crystal & symmetry & functional & remark & magnetic moment per formula unit [μB] \\
\hline
PbCrF₆ & R3̄m, No. 166 & HSEsol & another spin order may be lower & 2.0 \\
Ru₂FePd₅ & I4/mmm, No. 139 & WC & not the ground state & 3.67 \\
Co3Sn2S2 & R-3m & OFR2 & - & 1.00 \\
SrTiTeO5 & C2/c & r2SCAN & - & 0.00 \\
MnCo₆Pt & P4/mmm, No. 123 & PBE & another spin order may be lower & 10.15 \\
SrMgCuF8 & Cm & mTASK & another spin order may be lower & 1.00 \\
LiAlTiO₄ & P4₁22, No. 91 & r2SCAN & - & 0.00 \\
BaCdAu₂(CN)₆ & Imm2, No. 44 & r2SCAN & - & 0.00 \\
HfMoSn₂Se₈ & C2/m, No. 12 & LDA & not the ground state & 0.21 \\
Ti₁₂NbSn₃ & Pmmm, No. 47 & r2SCAN & - & 5.52 \\
Nd₃AsSe₃ & P2₁3, No. 198 & r2SCAN+rVV10 & 4f moments left out & 0.00 \\
MnGaGe & P4/nmm & optB88-vdW & other calculations of this phase find no net moment & 1.68 \\
Co₅Ga₃ & Cmmm, No. 65 & rMS-RPBEl & - & 5.55 \\
LiCuGe & P-6m2 & r2SCAN & - & 0.00 \\
orthorhombic neodymium orthoferrite & - & r2SCAN & 4f moments left out & 0.00 \\
TiAl3-type TaGa₃ & - & PBE & - & 0.00 \\
Rh₅AgZn₆ & Immm, No. 71 & r2SCAN & - & 0.00 \\
Cs₄SnO₄ & P2₁/c, No. 14 & r2SCAN & - & 0.00 \\
L12 Fe₃Pt & - & rev-vdW-DF2 & - & 8.38 \\
GeBr & P3̄m1, No. 164 & r2SCAN+rVV10 & - & 0.00 \\
Ag₂MgMnO₄ & P2/m, No. 10 & r2SCAN+U & - & 0.00 \\
BiAlO4 & P2/c & r2SCAN & - & 0.00 \\
Hf2CN & R-3m & PBEsol & - & 0.00 \\
Mn2VO5 & Pnma & r2SCAN+rVV10 & the magnetic order is undecided & 0.99 \\